DFT results

compound	symmetry	functional	remark	formation energy from the elements [eV per atom]
Al5B2N5P2	R3m	DFT (r2SCAN)	-	-0.9
Hf3ZrB4	Pm	DFT (r2SCAN)	-	-0.8
CoFe2Mn2Ni	P4mm	DFT-PBEsol	doubtful	0.0
Ni7Re	P-6m2	vdW-DF	doubtful: it includes the strain energy of another functional's geometry	0.1